DFT results

A two-dimensional structure of Hf2SiAsTe2 [P-4m2, No. 115] (1-layer) was studied in rVV10, where its energy of cleavage equals 0.5 J/m2.
UFe2B6 [Immm, No. 71] was studied in DFT-r2SCAN, where its DOS(EF) equals 0.53 per eV per atom.
Ti3Ir2Sn3 [P-62m, No. 189] was studied in HISS, where its average DOS within approximately ±0.4 eV of the Fermi level equals 0.519 states/eV per atom.
NbMoO4 [Cmmm] was studied in r2SCAN+U (remark: has imaginary modes), where its maximum imaginary frequency in the phonon spectrum (given as negative) equals -144 cm^-1, its maximum phonon frequency equals 788 cm^-1 and its ωLO,max at Γ equals 782 cm^-1.
The (001) surface of MgInBr3 [Pnma] (ending in Br over In) was studied in r2SCAN+rVV10, where its change in distance of the outermost Br atoms from the slab midplane on relaxation equals 0.01 Å.
Within r2SCAN+rVV10 with HSE06 band edges, an YSe(100) contact on TiPtSn(100) (remark: this method failed a lab check: a barrier's change between two metals on one substrate) is found to have an n-SBH of 0.672 eV and a p-SBH of 0.533 eV.
In the lab, MnSeO4 (Pnma) shows a density of 4.157 g/cm³ (β, ZnSO4 type, X-ray density). MnSeO4 (manganese(II) selenate) [Pnma, No. 62] was studied in r2SCAN+U, where its formation energy relative to the convex hull equals 61 meV atom⁻¹ and its volumetric mass density equals 4.04 g/cm^3.
Y2ZnAl [Fm-3m, No. 225] was studied in SCAN, where its calculated energy band gap equals 0.0 eV.
a ZrNi3(0001) contact on cubic CdSe(111)A was studied in r2SCAN+rVV10 with HSE06 band edges (remark: this method failed a lab check: a barrier's change between two metals on one substrate), where its n-SBH equals 0.226 eV and its p-SBH equals 1.16 eV.
Hf3CoTe [P21/m, No. 11] was studied in DFT-r2SCAN, where its Fermi-level DOS projected onto Hf 5d orbitals (per eV per Hf atom) equals 0.87, its Fermi-level DOS projected onto Co 3d orbitals (per eV per Co atom) equals 0.68, its Fermi-level DOS projected onto Te 5s orbitals (per eV per Te atom) equals 0.017 and its Fermi-level DOS projected onto Te 5p orbitals (per eV per Te atom) equals 0.11.
EuCuScSe2S [Cmcm, No. 63] was studied in DFT-r2SCAN, where its formation energy relative to the convex hull equals 0.0 meV atom⁻¹, its E_coh equals 4.76 eV/atom and its volumetric mass density equals 5.92 g/cm^3.
Within DFT-r2SCAN, Sr2CoB10 [Pbam, No. 55] is found to have a net magnetic moment μ of 0.0 μ_B/atom.
Experiment gives BaSe3 (BaS3 type, P-421m) a density of 5.52 g/cm³ (X-ray powder diffraction). BaSe3 (barium triselenide) [C2/m, No. 12] was studied in r2SCAN+rVV10, where its volumetric mass density equals 5.38 g/cm^3.
Ga on Ge's site in K2GeF6 [P-3m1] was studied in r2SCAN with HSE06 band edges (remark: further charges may be stable), where its (0/1-) acceptor level above the valence band equals 3.46 eV and its (0/1-) acceptor level below the conduction band equals 5.28 eV.
Within MACE-MPA-0 (machine-learned potential), LuGe3O6H3 [R3m] (remark: doubtful: it relaxed to a cell whose proportions differ from the given one's by over 8%) is found to have a formation energy of -1.6 eV/atom.
Within r2SCAN+rVV10, Cs(100) deposited on LaP(100) is found to have a d_min (film–substrate) of 3.77 Å and a dipole potential step across the interface of -1.38 eV.
NaLiReF6 [P-31c, No. 163] was studied in DFT-r2SCAN, where its calculated energy band gap equals 2.7 eV.
HgF (dimercury difluoride) [I4/mmm, No. 139] was studied in r2SCAN+rVV10, where its E_coh equals 2.19 eV/atom.
Within PET-OMAD-S (machine-learned potential), Ti5Si [Cmmm, No. 65] is found to have a softest optical mode frequency at q = 0 (negative if unstable) of 154.4 cm^-1.
Hf4SbO6(AsO4)3 [Cm] was studied in DFT-r2SCAN, where its formation energy equals -2.5 eV/atom.
Within Boltzmann equation in PBEsol, LaWN3 (lanthanum tungsten nitride) [R3c, No. 161] (temperature: 300) is found to have a directionally averaged lattice thermal conductivity κl at 300 K from the phonon BTE with PBEsol force constants of 6.39 W/mK, a PBEsol Boltzmann-transport lattice thermal conductivity κl along the lowest-κ direction at 300 K of 6.30 W/mK, a lattice thermal conductivity anisotropy κ_max/κ_min at 300 K (PBEsol, BTE) of 1.02, a mean frequency-normalised phonon broadening at 300 K from Boltzmann transport with the PBEsol functional of 2.12 % and an interband tunnelling share of κ_lat at 300 K (Boltzmann equation, PBEsol functional) of 7.44 %.
a Cu3TaSe4(110)/InP(110) stack was studied in r2SCAN+rVV10 with HSE06 band edges, where its valence band step from the substrate to the film equals 0.19 eV and its conduction band step from the substrate to the film equals 1.20 eV.
Vanadium incorporated on the Ge sublattice in GeSeS [P21/c, No. 14] was studied in the study of a defect in HSE06 (with r2SCAN+rVV10's lattice and size correction), where its donor level below the CBM (HSE06) equals 2.40 eV, its HSE06 defect acceptor level above the VBM equals 1.50 eV and its HSE06 ionization energy of the deepest defect level, measured from the nearer band edge equals 1.23 eV.
Li3NbO4 (trilithium niobate) [I-43m, No. 217] was studied in DFT-r2SCAN, where its elastic shear modulus equals 65 GPa and its elastic modulus equals 161 GPa.